[HSE06] In3Te2 in R-3m, (11-20) surface, 4.3 Å film (remark: doubtful): computed band gap = 0.30 eV
[HSE06] Rb2AgGdF6 in Fm-3m: computed band gap = 4.53 eV